Sr2CaAlO4F (Fmmm) was studied in r2SCAN meta-GGA, where its average volume per atom equals 13.4 Å³ per atom.
Ti3Au5 (P4/mmm) was studied in r2SCAN meta-GGA, where its average volume per atom equals 17.0 Å³ per atom.
Within optB88-vdW, Lu2PbI2 (R-3m) is found to have an average volume per atom of 34.6 Å³ per atom.
CuMg30NbO32 (P4/mmm) was studied in r2SCAN meta-GGA, where its average volume per atom equals 9.4 Å³ per atom.
Within r2SCAN meta-GGA, Nb3C (C2/m) (no spin) is found to have an average volume per atom of 15.2 Å³ per atom.
Within r2SCAN meta-GGA, Cu2CdGeSSe3 (Cm) (at 2 GPa) is found to have an average volume per atom of 21.6 Å³ per atom.
Sr2PbZrO6 (P2_1/c) was studied in r2SCAN meta-GGA, where its average volume per atom equals 14.3 Å³ per atom.
Mn8Cr (I4/mmm) was studied in PET-OMat-S (machine-learned potential), where its average volume per atom equals 11.2 Å³ per atom.